Simulation summary

BaSb2Te4 in I-42d, tetragonal / HSEsol / unit cell volume (Z = 4) 995.7 Å³
Hf3S4Se2 in C2/m / r2SCAN+D3(BJ) / unit cell volume 420.6 Å³ / number of formula units Z 2